First-principles data

formula	space group	functional	result
tetragonal LaCo₄	I4/mmm, no. 139	r2SCAN	reflectance (450 nm) 54 %; reflectance (550 nm) 55 %; reflectance (633 nm) 55 %; reflectance (650 nm) 55 %
ZrHg2In	P4/mmm	r2SCAN	field gradient Vzz (Zr) 0.32 ×10²¹ V/m²; field gradient's asymmetry (Zr) 0.00; quadrupole coupling size (Zr) 1.35 MHz; highest NQR line (Zr) 0.404 MHz; field gradient Vzz (In) 18.2 ×10²¹ V/m²; field gradient's asymmetry (In) 0.00